First-principles data

formula  space group  functional  unit cell volume [Å³]  number of atoms in the cell
orthorhombic Ag$_{2}$Ca$_{5}$Rh$_{2}$  Cmce  DFT (r2SCAN)  916.2  36
tetragonal CrEuO$_{2}$  P4/mmm  hybrid DFT (HSE06)  54.00  4